First-principles data

compound; space group; system; method; result; measured
ZrTl3 intermetallic; Pm-3m; -; DFT (r2SCAN); "density 12.00 g/cm³; energy above competing phases 138 meV/atom; cohesive energy 2.92 eV/atom; states at Fermi level 0.45 per eV per atom"; -
Al3BS6; Cm; -; DFT (r2SCAN); "density 2.59 g/cm³; cohesive energy 4.43 eV/atom"; -
ScC2O3; P-1; -; r²SCAN+rVV10; "density 2.67 g/cm³; cohesive energy 6.58 eV/atom"; -
CsTaS3 (cesium tantalum sulfide); Cmc21; -; r²SCAN+rVV10; "density 4.89 g/cm³; energy above competing phases -47 meV/atom; cohesive energy 5.04 eV/atom"; -
AlIrS (aluminum iridium sulfide); P213; -; DFT (r2SCAN); "density 8.29 g/cm³; energy above competing phases 645 meV/atom; cohesive energy 4.86 eV/atom; states at Fermi level 0.53 per eV per atom"; -
SnO (tin oxide); Cmce; -; r²SCAN+rVV10; "density 6.33 g/cm³; energy above competing phases 191 meV/atom; cohesive energy 4.43 eV/atom"; "SnO (P4/nmm): cohesive energy = 837.1 kJ/mol (atomisation enthalpy at 298 K); SnO (tetragonal, PbO (red) type, P4/nmm): density = 6.25 g/cm³"
Th2RuC2 (thorium ruthenium carbide); I4/mmm; -; DFT (r2SCAN); "density 10.70 g/cm³; cohesive energy 7.03 eV/atom"; -
KBa2GdSe4 (potassium barium gadolinium selenide); Cmcm; -; r²SCAN+rVV10; "density 4.91 g/cm³; energy above competing phases 91 meV/atom; cohesive energy 4.68 eV/atom"; -
Ho2MgTiO6 (holmium magnesium titanium oxide); P21/c; -; DFT-PBEsol; density 7.49 g/cm³; -
SrAu2Si2 (strontium gold silicide); I4/mmm; -; DFT (r2SCAN); "density 8.99 g/cm³; states at Fermi level 0.30 per eV per atom"; -
Ir2AlSi (iridium aluminum silicide); Fm-3m; NM calculation; DFT (r2SCAN); "density 13.71 g/cm³; cohesive energy 6.21 eV/atom; states at Fermi level 1.305 per eV per atom"; -
YSe2S; Cmcm; -; vdW-DF3-opt2; "density 5.32 g/cm³; energy above competing phases -39 meV/atom; states at Fermi level 0.16 per eV per atom"; -